DFT results

[EAM (force field)] TiPdAl (P6₃/mmc): wavenumber of the lowest-lying optical phonon at the Brillouin zone centre (negative if imaginary) = -31.53 cm⁻¹
[DFT (PBEsol)] lanthanum diselenide (Immm), biaxially strained by +1.5% in the (010) plane: wavenumber of the lowest-lying optical phonon at the Brillouin zone centre (negative if imaginary) = -26.08 cm⁻¹